Simulation summary

tetragonal Sr₂Cu₃ZnAl₄ (#115) was studied in r²SCAN, where its absorption of a small sphere in water (400 to 700 nm) equals 27 μm²/μm³ and its absorption of a small sphere in water (700 to 1350 nm) equals 4.5 μm²/μm³.
Within r²SCAN, TbFe4Al8 (I4/mmm) (remark: metallic, and in good metals electrons carry most of the heat) is found to have a bulk over shear modulus of 1.34, a longitudinal sound speed of 6.74 km/s, a transverse sound speed of 4.13 km/s, a mean sound speed of 4.55 km/s, a Debye temperature of 555 K and a minimum lattice thermal conductivity of 1.4 W/(m K).
Within PBEsol, Ru on the vanadium site in Cr3Si-type V₃Pt (1/24 substitution) is found to have a density of states within about 0.4 eV of the Fermi level of 1.200 states/eV per atom.
SrRuSbO6 (P312) (at 300 K) was studied in r²SCAN, where its median speed (heat carriers along the best direction) equals 2.2 km/s and its median lifetime (heat carriers along the best direction) equals 12 ps.
Within r²SCAN, Y3PtSn3 (C2/m) is found to have a mean Bader charge (Y) of 1.60 e, a mean Bader charge (Pt) of -1.76 e and a mean Bader charge (Sn) of -1.02 e.
Ba3Sn2N2 (P21/m) was studied in r2SCAN+rVV10, where its resistivity times mean free path along worst axis equals 961 ×10⁻¹⁶ Ω m².
Within AM05, the (100) face of orthorhombic Ti₃W₄ (#42) (thickness t = 7.9 Å) (remark: doubtful: it includes the strain energy of another functional's geometry) is found to have a surface energy of 3.3 J/m2.
Within r²SCAN, cubic Y₆Mg₂₃Sn (#225) is found to have a wavelength (dip in reflectance) of 670 nm and a reflectance (dip in reflectance) of 60 %.
a cubic CuBr (110)/tetragonal ZnSnP₂ (110) stack was studied in HSE06 (remark: not checked against measurements), where its valence offset (film less substrate) equals -0.08 eV and its conduction offset (film less substrate) equals 0.38 eV.
Within r²SCAN, cubic Ti₃AlO (#221) is found to have a states at the Fermi level of 0.99 per eV per atom.
Electron transport in rhombohedral Cu₂MgSe₂ (#166) was studied in r2SCAN + spin-orbit coupling (remark: The undoped crystal's own electrons and holes change the coefficient by 10 μV/K or more up to 10¹⁸ per cm³ at 900 K, and the second set's often at heavier doping and lower temperature too. Those values hang on the gap, and on giving electrons and holes the same relaxation time. r2SCAN usually makes a gap too narrow. HSE06 gives these bands a gap of 1.27 eV), where its Seebeck coefficient at 900 K (doping 1e+18 per cm³) equals -304 μV/K, its Seebeck coefficient at 900 K (doping 1e+19 per cm³) equals -174 μV/K and its Seebeck coefficient at 900 K (doping 1e+20 per cm³) equals -63 μV/K.
Be on the In site neighboring Zn on the In site in zinc-blende InP (#216) was studied in HSE06 (remark: the host may rearrange around Be_In–Zn_In(0)), where its transition level above valence band (0/-2) equals 0.39 eV and its transition level below conduction band (0/-2) equals 0.96 eV.
trigonal HfZr₃Bi₂As₂ (#156) was studied in r²SCAN, where its interband ε2 (3 eV) equals 19 and its interband ε2 (5 eV) equals 9.0.
orthorhombic SnP₂N₄ (#35) was studied in r²SCAN (remark: without LO-TO splitting), where its top optical phonon equals 1272 cm-1.
Within r2SCAN + spin-orbit coupling, electron transport in monoclinic Ti₂TeSe₆ (#12) (remark: The undoped crystal's own electrons and holes change the coefficient by 10 μV/K or more up to 10¹⁹ per cm³ at 300 K, up to 10²⁰ at 600 K and up to 10²¹ at 900 K, and the second set's often at heavier doping and lower temperature too. Those values, of which some even have their sign reversed, hang on the gap, and on giving electrons and holes the same relaxation time. r2SCAN usually makes a gap too narrow. HSE06 gives these bands a gap of 0.38 eV) is found to have a highest power factor over relaxation time (with a coefficient of at least 100 microvolt per K, 300 K) of 17 ×10¹⁰ W/(m K² s).
Be incorporated on Ga or In sites at the In₀.₅Ga₀.₅As/InP(001) heterojunction interface (1.43×10¹⁴ atoms/cm²) was studied in r²SCAN, where its energy relative to the main interface site (in place of In, in the interior of InP) equals 0.25 eV, its energy relative to the main interface site (in place of In, in the seventh atomic layer of InP) equals 0.24 eV, its energy relative to the main interface site (in place of In, in the third atomic layer of InP) equals 0.14 eV, its energy relative to the main interface site (in place of In, in the first atomic layer of InP) equals 0.05 eV, its energy relative to the main interface site (in place of In, in the second atomic layer of In0.5Ga0.5As) equals 0.10 eV and its energy relative to the main interface site (in place of Ga, in the second atomic layer of In0.5Ga0.5As) equals 0.00 eV.